{"compound": "Al2RhLi", "space_group": "Fm-3m", "method": "r²SCAN+rVV10", "volume of the unit cell (16 atoms) [Å³]": 214.1}
{"compound": "V6RhGa", "space_group": "Pm-3", "method": "DFT (r2SCAN)", "volume of the unit cell (8 atoms) [Å³]": 107.3, "volume per atom [Å³]": 13.41}
{"compound": "CaMgCuH5", "space_group": "Ama2", "method": "DFT (r2SCAN)", "volume of the unit cell [Å³]": 325.4, "number of formula units Z": 4}
{"compound": "KNa2MgH5", "space_group": "Immm", "method": "r²SCAN+D4", "volume of the unit cell [Å³]": 247.3, "number of atoms in the cell": 18}
{"compound": "Ga3PAsSb", "space_group": "C222", "method": "hybrid DFT (HSE06)", "volume of the unit cell [Å³]": 573.9, "number of formula units Z": 4, "volume per atom [Å³]": 23.91}
{"compound": "Hf2Ta2CN2", "space_group": "Imm2", "method": "hybrid DFT (HSE06)", "volume of the unit cell [Å³]": 177.2, "number of atoms in the cell": 14}
{"compound": "IrTh5Te4", "space_group": "C2/m", "method": "r²SCAN+rVV10", "volume of the unit cell [Å³]": 615.0, "number of formula units Z": 2}
{"compound": "Sc2Ge", "space_group": "P4/nmm", "method": "MACE-MPA-0 (machine-learned potential)", "volume of the unit cell (6 atoms) [Å³]": 124.4}
{"compound": "U2MnO6", "space_group": "P42/mnm", "method": "r²SCAN+U", "volume of the unit cell [Å³]": 254.9, "number of formula units Z": 2, "volume per atom [Å³]": 14.16}
{"compound": "YSeS", "space_group": "P21/c", "method": "DFT (r2SCAN)", "volume of the unit cell (Z = 4) [Å³]": 260.0, "volume per atom [Å³]": 21.67}
{"compound": "Sn4CuCo3", "space_group": "P3m1", "method": "r²SCAN+rVV10", "volume of the unit cell (8 atoms) [Å³]": 155.2}
{"compound": "Ti3Pd", "space_group": "Cmcm", "method": "DFT (r2SCAN)", "volume of the unit cell (Z = 4) [Å³]": 261.6}